Formula & Space group & Method & Result & experimental value \\
\hline
CsCaPS4 & P21/m & r²SCAN+rVV10 & electron DOS mass m$_{de}$ 0.84 m₀; effective density of states at the conduction band edge at 300 K 1.9e+19 cm^-3; energy separation to the next conduction band 0.19 eV; effective hole mass 1.7 m₀; hole density-of-states effective mass 4.6 m₀; effective DOS N$_v$ (T = 300 K) 2.5e+20 cm^-3 & - \\
Cd$_2$ZnO$_3$ & Imm2 & r2SCAN meta-GGA & electron DOS mass m$_{de}$ 0.071 m₀; effective density of states at the conduction band edge at 300 K 4.8e+17 cm^-3; effective hole mass 1.7 m₀; hole density-of-states effective mass 2.8 m₀; effective DOS N$_v$ (T = 300 K) 1.2e+20 cm^-3; E(VB) − E(VB−1) 0.00 eV & - \\
PbS & P6$_3$/mmc & r²SCAN+rVV10 & electron DOS mass m$_{de}$ 0.54 m₀; effective density of states at the conduction band edge at 300 K 1e+19 cm^-3; energy separation to the next conduction band 1.55 eV; effective hole mass 0.097 m₀; hole density-of-states effective mass 0.12 m₀; effective DOS N$_v$ (T = 300 K) 1e+18 cm^-3 & PbS (Fm-3m): hole mass 0.1 m_e \\
Ca$_2$MnO$_3$ & Immm & r²SCAN+U & electron DOS mass m$_{de}$ 0.51 m₀; effective density of states at the conduction band edge at 300 K 9.2e+18 cm^-3; separation between the lowest conduction band and the next one of the same spin 0.92 eV; effective hole mass 6.0 m₀; hole density-of-states effective mass 16 m₀; effective DOS N$_v$ (T = 300 K) 1.7e+21 cm^-3 & - \\
Ba$_2$SeS$_6$ & P$\bar{1}$ & r²SCAN+rVV10 & electron DOS mass m$_{de}$ 2.6 m₀; effective density of states at the conduction band edge at 300 K 1.1e+20 cm^-3; energy separation to the next conduction band 0.04 eV; effective hole mass 2.1 m₀; hole density-of-states effective mass 2.7 m₀; effective DOS N$_v$ (T = 300 K) 1.1e+20 cm^-3 & - \\
CsTlAsH & P3m1 & r²SCAN+rVV10 & electron DOS mass m$_{de}$ 0.32 m₀; effective density of states at the conduction band edge at 300 K 4.4e+18 cm^-3; energy separation to the next conduction band 1.98 eV; effective hole mass 0.89 m₀; hole density-of-states effective mass 1.4 m₀; effective DOS N$_v$ (T = 300 K) 4e+19 cm^-3 & - \\
Fr2PdBr5 & P4/mmm & r²SCAN+rVV10 & electron DOS mass m$_{de}$ 1.2 m₀; effective density of states at the conduction band edge at 300 K 3.3e+19 cm^-3; separation between the lowest conduction band and the next one of the same spin 0.19 eV; effective hole mass 0.10 m₀; hole density-of-states effective mass 1.4 m₀; effective DOS N$_v$ (T = 300 K) 4e+19 cm^-3 & - \\
Na$_2$LaInF$_8$ & Pmmm & r2SCAN meta-GGA & electron DOS mass m$_{de}$ 0.76 m₀; effective density of states at the conduction band edge at 300 K 1.7e+19 cm^-3; energy separation to the next conduction band 1.55 eV; effective hole mass 4.2 m₀; hole density-of-states effective mass 12 m₀; effective DOS N$_v$ (T = 300 K) 1e+21 cm^-3 & - \\